Calculations on PON (space group I2_12_12_1, #24) with r2SCAN meta-GGA yield a total magnetic moment of 0.00 μB/formula unit.
Calculations on Co21AuAl17Te2 (space group I4mm) with r2SCAN meta-GGA (remark: the magnetic order is undecided) yield a total spin moment of 8.77 μB/formula unit.
With HSE06 hybrid DFT, we obtain for PtCo2Pd (space group P3m1, #156) (remark: another spin order may be lower) a net magnetic moment per f.u. of 4.57 μ_B.
With r2SCAN+U+rVV10, we obtain for RbMn2Br6 (space group C2/m, #12) a net moment per formula unit of 0.00 μB.
Calculations on cubic perovskite TlMnCl3 (space group Pm-3m) with PBE0 (remark: in its own antiferromagnetic order) yield a total magnetic moment of 0.00 μB per formula unit.
With DFT-LDA, we obtain for Ti3CrGe4 (space group R-3m, #166) (remark: another spin order may be lower) a total magnetic moment per formula unit of 1.88 μB.
With r2SCAN meta-GGA, we obtain for Ni3Ru2Al6 (space group Immm, #71) a magnetic moment per formula unit of 0.00 μB.
Calculations on AgCu2SnF8 (space group C2/m, #12) with r2SCAN+U yield a magnetic moment per formula unit of 1.00 μB.
Calculations on Sr11SnV24O72 (space group Pm, #6) with r2SCAN meta-GGA yield a total spin moment of 0.00 μB per formula unit.
With DFT (PBE), we obtain for KPrTe4 (space group P4/nbm, #125) (remark: 4f moments left out) a net magnetic moment of 0.00 μB/formula unit.
Calculations on Na3MnPu2S6 (space group C2/m, #12) with r2SCAN meta-GGA yield a total spin moment of 14.00 μB/formula unit.
With r2SCAN meta-GGA, we obtain for cation-ordered orthorhombic ZnTiN2 a magnetic moment of 0.00 μB per formula unit.
Calculations on MgIr8Al7 (space group Pm-3m, #221) with r2SCAN meta-GGA yield a total magnetic moment per formula unit of 0.00 μB.
Calculations on SrCuTeF (space group P4/nmm, #129) with r2SCAN+rVV10 yield a total magnetic moment of 0.00 μB per formula unit.
Calculations on MgRu2Te5 (space group P2_1, #4) with r2SCAN+rVV10 yield a total magnetic moment per formula unit of 0.00 μB.
With DFT (PBE), we obtain for Zr2Ni2Sn (space group P4/mbm, #127) a total spin moment per formula unit of 0.00 μB.
Calculations on Cs4TaAsS3 (space group P2_1, #4) with HSE06+D3 yield a net magnetic moment of 0.00 μB per formula unit.
With r2SCAN+rVV10, we obtain for PuBrCl (space group P3m1, #156) a net magnetic moment of 6.0 μB per formula unit.
Calculations on NiTa3S6 (space group P6_322, #182) with r2SCAN+rVV10 yield a total magnetic moment of 0.00 μB per formula unit.
With r2SCAN+rVV10, we obtain for In5Bi3 (space group I4/mcm, #140) a net moment per formula unit of 0.00 μB.
Calculations on Ni14RuGe (space group Amm2) with r2SCAN meta-GGA yield a total magnetic moment of 10.29 μB per formula unit.
Calculations on Pt3CoO4 (space group Cc, #9) with r2SCAN meta-GGA (remark: another spin order may be lower) yield a magnetic moment of 2.85 μB per formula unit.
With r2SCAN meta-GGA, we obtain for Li2WCo3O8 (space group Cc, #9) a total magnetic moment of 0.00 μB per formula unit.
Calculations on NbVN2 (space group P4/mmm, #123) with DFT (PBEsol) (remark: doubtful; another spin order may be lower) yield a magnetic moment per formula unit of 0.55 μB.
With r2SCAN meta-GGA, we obtain for Zn2SnSiSb4 (space group I-4, #82) a magnetic moment of 0.00 μB/formula unit.
Calculations on Tl2TiO3 (space group Pnma) with r2SCAN+rVV10 yield a net moment per formula unit of 0.00 μB.
Calculations on FeCo3Sn4 (space group Im-3m) with OFR2 (remark: another spin order may be lower) yield a magnetic moment of 3.29 μB per formula unit.
Calculations on terbium iron garnet (Tb3Fe5O12) with r2SCAN0 (remark: 4f moments left out) yield a net moment of 5.0 μB/formula unit.
Calculations on MnCoTe2S2 (space group Pm, #6) with AM05 (remark: another spin order may be lower) yield a magnetic moment of 1.69 μB/formula unit.
With r2SCAN+U, we obtain for Pb2ZrVO6 (space group I4mm, #107) a total spin moment of 0.00 μB/formula unit.
Calculations on Ca2NdRuO6 (space group Pc) with r2SCAN+rVV10 (remark: 4f moments left out) yield a magnetic moment of 0.00 μB per formula unit.
With HSE06 hybrid DFT, we obtain for Cr2Mo4O9 (space group P-3c1, #165) a net moment per formula unit of 0.00 μB.